We ran DFT-r2SCAN on α-MoO3 (Pnma) and found that its unit cell volume is 205.5 Å³ and its number of formula units Z is 4.
When tetragonal SnNiTl<sub>2</sub>Te<sub>4</sub> (I-42m) is calculated with DFT-PBEsol, the unit cell volume (16 atoms) is 450.2 Å³ and the volume per atom is 28.14 Å³.